First-principles data

## orthorhombic Sr2Bi2O5 (space group Pnma, orthorhombic)
DFT (r2SCAN) results
highest polar longitudinal frequency: 668 cm-1

## InGaZnO4 (space group P2/m), Mg on Zn's site next to a vacancy of In, an ordered alloy
hybrid DFT (HSE06) results
remark: the host may rearrange around Mg_Zn–v_In(0); Mg_Zn–v_In can rearrange into a lower defect; shallow levels aren't counted
highest stable charge: 0 e

## SiS2 (space group P21/c), Pt substituting for Si, 1 in 12
HSE06+D3(BJ) results
remark: doubtful
theoretical widest gap near the Fermi level: 1.689 eV

## rhombohedral Ti3Cr2Tc2 (space group R-3m, rhombohedral)
DFT (r2SCAN) results
density: 7.17 g/cm³
energy above competing phases: 39 meV/atom
cohesive energy: 5.08 eV/atom
states at Fermi level: 0.86 per eV per atom

## C6H15NO8 (space group P21), electrons
HSE06+SOC results
remark: The electrons are so heavy that they may hop rather than move in bands, which the calculation assumes
Seebeck coefficient at 300 K (doping 1e+18 per cm³): -714 μV/K
Seebeck coefficient at 300 K (doping 1e+19 per cm³): -515 μV/K
Seebeck coefficient at 300 K (doping 1e+20 per cm³): -316 μV/K
Seebeck coefficient at 300 K (doping 1e+21 per cm³): -116 μV/K

## monoclinic V6W3Ru (space group P21/m, monoclinic)
DFT (r2SCAN) results
resistivity times mean free path along worst axis: 11.0 ×10⁻¹⁶ Ω m²

## orthorhombic gallium vanadate (space group Cmcm, orthorhombic), Ga self-interstitial (Ga_i), in the growth limit that most favours this defect
r2SCAN with HSE06 band edges results
formation energy with Fermi level in mid gap: 0.69 eV

## NiRhIr (space group I4mm)
DFT (r2SCAN) results
interband ε2 (0.5 eV): 190
interband ε2 (0.75 eV): 108
interband ε2 (1 eV): 76
interband ε2 (1.25 eV): 53
interband ε2 (1.5 eV): 43
interband ε2 (2 eV): 28